{"formula": "GaN(0001)–OsO2 interface", "xc": "r2SCAN with HSE06 band edges", "remark": "this method failed its lab check", "n-type Schottky barrier height [eV]": 1.72, "p-type Schottky barrier height [eV]": 1.43}
{"formula": "Y2Ni2Ga", "sg": "Immm", "case": "-1.5% biaxial strain in the (001) plane", "xc": "r2SCAN", "lattice parameter along the a axis [angstrom]": 4.108, "lattice parameter b [angstrom]": 5.245, "c lattice constant [angstrom]": 8.422, "mass per unit volume [g/cc]": 6.679, "nearest-neighbor distance averaged over all atoms [angstrom]": 2.638, "smallest first-neighbour distance of nickel [angstrom]": 2.466}
{"formula": "Cr2NiO24P6V3", "sg": "P1", "xc": "r2SCAN+U", "DOS effective mass md* of the conduction band [m_0]": 15, "effective DOS Nc (T = 300 K) [per cm³]": 1.5e+21, "energy difference from the first conduction band to the next with the same spin [eV]": 0.00, "energy distance to the bottom of the conduction band of opposite spin [eV]": 0.30, "hole density-of-states effective mass [m_0]": 19, "valence band effective density of states Nv at 300 K [per cm³]": 2.1e+21}
{"formula": "scheelite-type F4SrZn", "xc": "r2SCAN", "elastic constant C11 [GPa]": 101, "elastic constant C12 [GPa]": 59.6, "elastic constant C13 [GPa]": 45.4, "elastic constant C33 [GPa]": 94.5, "elastic constant C44 [GPa]": 22.5, "elastic constant C66 [GPa]": 20.0}
{"formula": "MgBeC", "sg": "P4/nmm", "xc": "r2SCAN", "mean atomic volume [Å3/atom]": 9.1}
{"formula": "Cm2S3", "sg": "Pnma", "xc": "r2SCAN", "energy offset ΔE to the next same-spin valence band [eV]": 0.17}
{"formula": "Ba2C6MgN6O6", "sg": "R-3", "case": "antisite Mg on the Ba sublattice, in equilibrium with the phases into which the crystal would decompose", "xc": "r2SCAN with HSE06 band edges", "formation energy in the +1 charge state with the Fermi level at the valence band maximum [eV]": 1.34, "formation energy in the 0 charge state with the Fermi level at the valence band maximum [eV]": 2.46, "formation energy in the -1 charge state with the Fermi level at the valence band maximum [eV]": 8.39}
{"formula": "Sr3Mg2Cu2As4", "sg": "P-3m1", "case": "(01-11) surface, ending in Sr (out of SrAs) over Cu, As (out of SrAs) and As", "xc": "r2SCAN", "directionally averaged tensile surface stress [N/m]": 0.0}
{"formula": "Sr2ZnIn3", "sg": "Cm", "xc": "r2SCAN", "ρλ product along the least favorable axis [×10⁻¹⁶ Ω m²]": 35.1}
{"formula": "defect chalcopyrite Al2HgSe4", "case": "antisite Hg on the Al sublattice, site 2b at 0 0 0.5", "xc": "r2SCAN with HSE06 band edges", "remark": "further charges may be stable", "unpaired electron number in the q = +3 state": 0.00, "unpaired electron number in the q = +1 state": 0.00, "unpaired electron number in the q = 0 state": 1, "unpaired electron number in the q = -1 state": 0.00}
{"formula": "CaGe2O10SrTi2", "sg": "P2_1", "case": "at 300 K", "xc": "r2SCAN", "a-axis lattice thermal conductivity of a single 100 nm grain [W/(m K)]": 2.8, "intragranular κ_lat along the b axis (grain size 100 nm) [W/(m K)]": 2.5, "grain-interior phonon thermal conductivity parallel to c at 100 nm grain size [W/(m K)]": 2.6}
{"formula": "BrLi5O6", "sg": "C2/m", "xc": "r2SCAN+SOC", "magnitude of the valence-band spin splitting [meV]": 0.00, "valence-band linear Rashba/Dresselhaus spin-splitting coefficient [eV Å]": 0.00, "conduction band spin-splitting energy [meV]": 0.00, "spin-splitting strength α in the conduction band [eV Å]": 0.00}